Simulation summary

| Crystal | Symmetry | Functional | Remark | Result |
|---|---|---|---|---|
| GeAsSe | Pnna | r2SCAN+D4 | - | magnetic moment per formula unit 0.00 μB |
| perovskite HgTiO3 | R-3c | r2SCAN+rVV10 | - | magnetic moment 0.00 μB per formula unit |
| LiCa2Os3 | P63/mmc | r²SCAN | - | magnetic moment 0.00 μB/formula unit |
| tetragonal Ba2CoSi2O7 | - | PBEsol | other calculations of this phase find no net moment | total magnetic moment 3.0 μB/formula unit |
| skutterudite Rh2Ge3Se3 | - | r²SCAN | - | net moment 0.00 μB/formula unit |
| V4Rh16Zn19Ge | Pm | r²SCAN | the magnetic order is undecided | magnetic moment per formula unit 0.00 μB |
| In8Ga16AsN23 | Pm | HSEsol | - | magnetic moment 0.00 μB per formula unit |
| Pd5TlP | P4/mmm | r²SCAN | - | magnetic moment 0.00 μB/formula unit |
| SrEu(CO3)2 | R3m | r²SCAN | the magnetic order is undecided | total magnetic moment per formula unit 7.0 μB |
| SrNi2Ge | P63/mmc | r²SCAN | - | net magnetic moment 0.00 μB/formula unit |
| SrCaCu2O4 | Amm2 | vdW-DF-cx | - | net magnetic moment per formula unit 0.00 μB |
| tetragonal SrHfO3 | - | r2SCANh | - | net moment 0.00 μB per formula unit |
| Sc2Nb2AlC3 | P63/mmc | PBEsol | - | total spin moment 0.00 μB/formula unit |
| MoN2 | P63/mmc | r²SCAN | - | total spin moment 0.00 μB per formula unit |
| Co7Ag | Fm-3m | PBEsol | another spin order may be lower | total magnetic moment 11.37 μB per formula unit |
| Ti2SiCrC4 | P3m1 | PBEsol | another spin order may be lower | net moment 1.80 μB/formula unit |
| Ni12Al3Sn | P4/mmm | r²SCAN | - | magnetic moment 3.01 μB per formula unit |
| V2OsC | P63/mmc | r²SCAN | - | net moment 0.00 μB/formula unit |
| C15 GdNi2 | - | PBEsol | - | net moment 0.00 μB per formula unit |
| FeCo4Ni4 | I4/mmm | r²SCAN | - | magnetic moment 12.64 μB/formula unit |
| thiospinel CuRh2S4 | - | revPBE | - | total spin moment 0.00 μB per formula unit |
| L12 FePd3 | Pm-3m | r2SCAN+D4 | - | total magnetic moment 4.45 μB per formula unit |
| FeGaAl | P42/mmc | PBEsol | not the ground state | total spin moment per formula unit 0.81 μB |
| Co2B | I4/mcm | r²SCAN | - | magnetic moment 2.7 μB/formula unit |